DFT results

K6InS4Cl [P6_3mc, hexagonal] was studied in r²SCAN+rVV10, where its volume of the unit cell (Z = 2) equals 679.2 Å³ and its volume per atom equals 28.30 Å³. PdPt2AgO6 [Cmmm] was studied in PBEsol, where its volume of the unit cell (20 atoms) equals 230.7 Å³ and its volume per atom equals 11.54 Å³. rock-salt scandium antimonide [Fm-3m, cubic] was studied in PBEsol, where its volume of the unit cell (8 atoms) equals 195.3 Å³ and its volume per atom equals 24.42 Å³. Within r²SCAN+U, RhVO4 [P21] is found to have a volume of the unit cell of 121.6 Å³ and a number of formula units Z of 2. MgScLuO4 [I4mm] was studied in SevenNet-0 (machine-learned potential), where its volume of the unit cell (14 atoms) equals 160.0 Å³. Y3Pd5Ag [P63/mcm] was studied in r2SCAN, where its volume of the unit cell equals 348.3 Å³ and its number of formula units Z equals 2. Within BLYP, Pd5Tl [Cmmm] is found to have a volume of the unit cell (Z = 2) of 212.6 Å³. Within r2SCAN, Sc3Hf4N8 [R-3m, rhombohedral] is found to have a volume of the unit cell (hexagonal axes) of 547.6 Å³ and a number of formula units Z of 3. RbLi5O2F2 [C222, orthorhombic] was studied in PBE, where its volume of the unit cell equals 455.2 Å³, its number of formula units Z equals 4 and its volume per atom equals 11.38 Å³. Within HSE06, SrNi2As2 [I4/mmm, tetragonal] (remark: doubtful: it relaxed to a cell whose proportions differ from the given one's by over 8%) is found to have a volume of the unit cell (Z = 2) of 174.3 Å³. Li2Nb2Se3S [P3m1] was studied in PBEsol, where its volume of the unit cell (8 atoms) equals 136.5 Å³. Nb3Ag [Pm-3n] was studied in PET-OMat-S (machine-learned potential), where its volume of the unit cell equals 145.2 Å³ and its number of atoms in the cell equals 8. Within r2SCAN, Sc16CrAl47 [I4/mmm, tetragonal] is found to have a volume of the unit cell (Z = 2) of 2188 Å³. Within LDA, MoSn2Se6 [R-3, rhombohedral] is found to have a volume of the unit cell (hexagonal axes) of 637.4 Å³ and a number of atoms in the cell of 27. Ni2B2O5 [P-1, triclinic] was studied in PBE+U, where its volume of the unit cell (18 atoms) equals 173.2 Å³. NbSn2 [I4/mcm, tetragonal] was studied in r2SCAN, where its volume of the unit cell (Z = 4) equals 269.6 Å³.